| Compound | Symmetry | Functional | Magnetic moment [μB/atom] |
|---|---|---|---|
| Sn3Ge5 | P21/m | r²SCAN | 0.0 |